Calculated properties

1. orthorhombic Mg2ZnSn3O6 (space group Fmm2, #42): r2SCAN meta-GGA average ε_∞ 4.205, polarization-averaged long-wavelength refractive index 2.051
2. monoclinic Rb2HfCl2I4 (space group C2/m, #12): r2SCAN meta-GGA average ε_∞ 3.519, polarization-averaged long-wavelength refractive index 1.876
3. monoclinic Na2Ag2Br3I (space group C2, #5): DFT (PBEsol) average ε_∞ 3.418, polarization-averaged long-wavelength refractive index 1.849
4. triclinic Ag2GaBSSe3 (space group P1, #1): DFT (PBEsol) (remark: doubtful) average ε_∞ 9.192, polarization-averaged long-wavelength refractive index 3.032
5. CsTlTiF6 (space group P312), on the lattice of CsTlZrF6: r2SCAN meta-GGA average ε_∞ 2.179, polarization-averaged long-wavelength refractive index 1.476, extraordinary minus ordinary refractive index -0.098
6. tetragonal Sr2CaMgO4 (space group I-4m2, #119): DFT-LDA average ε_∞ 3.839, polarization-averaged long-wavelength refractive index 1.959, extraordinary minus ordinary refractive index -0.023
7. orthorhombic Cs2NaInBr3Cl3 (space group Fmm2, #42): DFT (PBEsol) average ε_∞ 3.196, polarization-averaged long-wavelength refractive index 1.788
8. orthorhombic Zn5S3SeTe (space group Imm2, #44): EV93 average ε_∞ 6.070, polarization-averaged long-wavelength refractive index 2.464
9. orthorhombic In2H2I3Br (space group Fmm2, #42): BLYP (remark: doubtful) average ε_∞ 5.575, polarization-averaged long-wavelength refractive index 2.361
10. triclinic SiGeN2O (space group P1, #1): DFT (PBEsol) average ε_∞ 3.932, polarization-averaged long-wavelength refractive index 1.983
11. monoclinic Na2Hg2TeSe (space group C2/m, #12): DFT (PBEsol) (remark: doubtful) average ε_∞ 8.391, polarization-averaged long-wavelength refractive index 2.897
12. tetragonal InAl4Sb5 (space group I-4m2, #119), -1.6% (001) biaxial strain: DFT (PBEsol) (remark: doubtful) average ε_∞ 12.66, polarization-averaged long-wavelength refractive index 3.558
13. monoclinic Mg2Cd3ZnO6 (space group C2, #5): DFT (PBEsol) (remark: doubtful) average ε_∞ 3.913, polarization-averaged long-wavelength refractive index 1.978
14. orthorhombic Sr2TaNO3 (space group Cmcm, #63), -2.4% (010) biaxial strain: DFT (PBEsol) (remark: doubtful) average ε_∞ 5.962, polarization-averaged long-wavelength refractive index 2.442
15. monoclinic sodium lanthanum titanate (space group C2/m, #12): DFT (PBEsol) average ε_∞ 3.737, polarization-averaged long-wavelength refractive index 1.933
16. Ag2H6As2IBr (space group Pm): AM05 average ε_∞ 4.194, polarization-averaged long-wavelength refractive index 2.048
17. orthorhombic Ca2CdAs2 (space group Cmc21, #36): DFT (PBEsol) (remark: doubtful) average ε_∞ 11.06, polarization-averaged long-wavelength refractive index 3.326
18. monoclinic Y2C3N6 (space group C2/m, #12): DFT-LDA average ε_∞ 4.579, polarization-averaged long-wavelength refractive index 2.140
19. hexagonal SrLiSb (space group P-6m2, #187): DFT (PBEsol) (remark: doubtful) average ε_∞ 10.06, polarization-averaged long-wavelength refractive index 3.171
20. Ga5N3O3 (space group Pmm2): r2SCAN meta-GGA average ε_∞ 4.281, polarization-averaged long-wavelength refractive index 2.069
21. hexagonal gallium phosphide, +1.5% (11-20) biaxial strain: BLYP (remark: doubtful) average ε_∞ 11.23, polarization-averaged long-wavelength refractive index 3.350; vs experiment: unstrained GaP (F-43m): refractive index = 3.31 (visible); unstrained GaP (cubic, F-43m): electronic permittivity = 9